Ta2Si (I4/mcm): calculated and measured properties

Lattice constant a: calculated: LDA 6.093 Å; r2SCAN 6.172 Å; PBEsol 6.141 Å; PBE 6.193 Å | expt.: 6.157 Å (Al2Cu type, tetragonal)
Formation energy: calculated: MACE-MPA-0 (machine-learned potential) -0.574 eV/atom; PET-MAD-S 1.6 (machine-learned potential) -0.624 eV/atom; the RPA on formation and cohesion (on r2SCAN's orbitals) -0.55 eV/atom; SevenNet-l3i5 (machine-learned potential) -0.561 eV/atom; LDA -0.581 eV/atom; PBEsol -0.602 eV/atom; SevenNet-0 (machine-learned potential) -0.585 eV/atom; PBE -0.553 eV/atom; r2SCAN+rVV10 -0.622 eV/atom; r2SCAN-L -0.522 eV/atom; r2SCAN+SOC -0.627 eV/atom; PET-OMAD-S (machine-learned potential) -0.606 eV/atom; r2SCAN -0.611 eV/atom; HSE06 -0.672 eV/atom | expt.: -125.6 kJ/mol, or -0.4339 eV/atom (formation enthalpy, 298 K); -29.3 kcal/mol, or -0.424 eV/atom (formation enthalpy, 298 K); -30 kcal/mol, or -0.434 eV/atom (formation enthalpy, 298 K)
Entropy at 300 K: calculated: r2SCAN 88.44 J/(K mol Ta2Si); PET-OMAD-S (machine-learned potential) 94.41 J/(K mol Ta2Si); PBEsol 89.28 J/(K mol Ta2Si) | expt.: 105.5 J/(mol K) (standard entropy, 298 K); 105.44 J/(mol K) (standard entropy, 298 K)